Simulation summary

Q: What does r2SCAN with HSE06 band edges give for the point defect V_La in orthorhombic LaGaO3 [Pnma, no. 62]?
A: The transition level above valence band (+1/-2) is 1.14 eV, the transition level below conduction band (+1/-2) is 4.28 eV, the transition level above valence band (-2/-3) is 1.38 eV and the transition level below conduction band (-2/-3) is 4.04 eV.

Task: estimate the WC result for Mg3Ga [Pm-3m].
Answer: lowest optical phonon at the zone centre (negative if imaginary) 139.0 cm⁻¹

Q: What does r²SCAN give for rhombohedral InGa12Al6 [R-3m, no. 166]?
A: The states at the Fermi level is 0.34 per eV per atom.

Q: What does r2SCAN+rVV10 give for monoclinic DySc2In3Te6 [C2/m, no. 12] (remark: 4f levels left out)?
A: The computed band gap with spin-orbit coupling is 0.00 eV.

Task: estimate the r2SCAN+U shifted to the HSE06 gap result for monoclinic LiMo3O8 [C2/m, no. 12].
Answer: refractive index at long wavelengths 2.21, electronic permittivity 4.89, refractive index at 589 nm 2.40, birefringence at long wavelengths 0.064, birefringence at 589 nm 0.158 and onset of direct absorption at 1 per μm 2.61 eV

Q: What does r²SCAN give for CoNiCu [I4mm]?
A: The net moment is 0.81 μB/atom.

Q: What does r²SCAN give for tetragonal VW5Cr4 [P4/mmm, no. 123]?
A: The states at the Fermi level per eV per atom of its element (V 3d) is 0.95, the states at the Fermi level per eV per atom of its element (W 5d) is 0.25 and the states at the Fermi level per eV per atom of its element (Cr 3d) is 0.61.

Task: estimate the r²SCAN result for orthorhombic Ta2NiPd6 [Fmmm, no. 69].
Answer: quadrupole coupling size (Ni) 15.4 MHz and highest NQR line (Ni) 7.82 MHz

Q: What does r2SCAN+U give for tetragonal RaLaFeO4 [I4mm, no. 107]?
A: The energy of formation is -2.78 eV/atom.

Task: estimate the r2SCAN shifted to the HSE06 gap with spin–orbit coupling result for monoclinic SrPb2MgCl8 [P2/m, no. 10].
Answer: refractive index at long wavelengths 1.89, electronic permittivity 3.58, refractive index at 589 nm 1.95, birefringence at long wavelengths 0.036, birefringence at 589 nm 0.040 and Abbe number 21

Q: What does evGW@r2SCAN give for tetragonal LiAgCrO4 [I-4, no. 82]?
A: The computed band gap is 5.55 eV.

Task: estimate the r²SCAN result for rhombohedral ordered In0.6Ga0.4Sb [R3m, no. 160].
Answer: density of states within about 0.2 eV of the Fermi level 0.028 states/eV per atom